InAl2Cl7 (C2) / DFT-r2SCAN / hole self-trapping energy: 1.12 eV / depth of the self-trapped hole's level: 2.47 eV